Formula	Theory	CBO (Hg<sub>0.3125</sub>Cd<sub>0.6875</sub>S<sub>0.9375</sub>Te<sub>0.0625</sub> relative to Hg<sub>0.3125</sub>Mg<sub>0.6875</sub>Se) [eV]	VBO (Hg<sub>0.3125</sub>Mg<sub>0.6875</sub>Se relative to Hg<sub>0.3125</sub>Cd<sub>0.6875</sub>S<sub>0.9375</sub>Te<sub>0.0625</sub>) [eV]	Calculated bandgap of Hg<sub>0.3125</sub>Mg<sub>0.6875</sub>Se [eV]	Calculated bandgap of Hg<sub>0.3125</sub>Cd<sub>0.6875</sub>S<sub>0.9375</sub>Te<sub>0.0625</sub> [eV]
Hg<sub>x</sub>Mg<sub>1−x</sub>Se (x = 0.3125)–Hg<sub>0.3125</sub>Cd<sub>0.6875</sub>S<sub>0.9375</sub>Te<sub>0.0625</sub> heterointerface (substrate: ZnSe<sub>0.25</sub>Te<sub>0.75</sub>(001))	HSE06 + SOC	-0.536	-0.132	1.916	1.248